Calculated properties

vacancy-ordered double perovskite cesium hexabromostannate in Fm-3m; DD-r²SCANH; theoretical smallest direct gap 3.882 eV